Calculated properties

| crystal | symmetry | method | lattice vibrational entropy at 50 K [J/(mol K)] | lattice vibrational entropy at 100 K [J/(mol K)] | lattice vibrational entropy at 200 K [J/(mol K)] | lattice vibrational entropy at 298 K [J/(mol K)] | lattice vibrational entropy at 600 K [J/(mol K)] | lattice vibrational entropy at 1000 K [J/(mol K)] |
|---|---|---|---|---|---|---|---|---|
| beta-hafnium molybdate (HfMo2O8) | C2/c | r2SCAN | 16 | 57 | 141 | 212 | 370 | 502 |
| orthorhombic Cs₂LiPO₄ | Cmc2₁ | r2SCAN | 33.6 | 80.0 | 152.0 | 206.4 | 321.6 | 416.8 |